r2SCAN+rVV10 run on Co3PtSe8 (C2/m, no. 12) finished: Co-3d N(EF) per eV per Co atom = 0.61, Pt-5d N(EF) per eV per Pt atom = 0.14, Se-4p N(EF) per eV per Se atom = 0.50
DFT (r2SCAN) run on NiPd6Ga2 (Fmmm, no. 69) finished: Ni-3d N(EF) per eV per Ni atom = 1.06, Pd-4d N(EF) per eV per Pd atom = 0.24, Ga-4s N(EF) per eV per Ga atom = 0.086, Ga-4p N(EF) per eV per Ga atom = 0.20
DFT (r2SCAN) run on Mg3Au4Ga2 (C2/m, no. 12) finished: Au-5d N(EF) per eV per Au atom = 0.059, Ga-4s N(EF) per eV per Ga atom = 0.084, Ga-4p N(EF) per eV per Ga atom = 0.43
DFT (r2SCAN) run on TiCoIr2 (P4/mmm, no. 123) finished: Ti-3d N(EF) per eV per Ti atom = 0.40, Co-3d N(EF) per eV per Co atom = 0.95, Ir-5d N(EF) per eV per Ir atom = 0.59
DFT (r2SCAN) run on AgGa2Al3 (C2/m) finished: Ag-4d N(EF) per eV per Ag atom = 0.072, Ga-4s N(EF) per eV per Ga atom = 0.13, Ga-4p N(EF) per eV per Ga atom = 0.31, Al-3p N(EF) per eV per Al atom = 0.24
DFT (r2SCAN) run on YVSb3 (Pbcm, no. 57) finished: Y-4d N(EF) per eV per Y atom = 0.20, V-3d N(EF) per eV per V atom = 0.73, Sb-5s N(EF) per eV per Sb atom = 0.024, Sb-5p N(EF) per eV per Sb atom = 0.22
DFT (r2SCAN) run on CrAu12Zn3 (P4/mmm, no. 123) finished: Cr-3d N(EF) per eV per Cr atom = 0.38, Au-5d N(EF) per eV per Au atom = 0.10, Zn-3d N(EF) per eV per Zn atom = 0.003
DFT (r2SCAN) run on Ni8GeSi2 (Immm, no. 71) finished: Ni-3d N(EF) per eV per Ni atom = 0.45, Ge-4s N(EF) per eV per Ge atom = 0.037, Ge-4p N(EF) per eV per Ge atom = 0.26, Si-3p N(EF) per eV per Si atom = 0.18